Calculated properties

Compound, Symmetry, System, Theory, Volumetric specific heat at constant volume [MJ/(m³ K)]
rhombohedral Ba3NiO4, "R-3, rhombohedral", at 300 K, r2SCAN+U, 2.00
monoclinic K2CdP2O7, "C2/c, monoclinic", at 300 K, DFT (r2SCAN), 2.12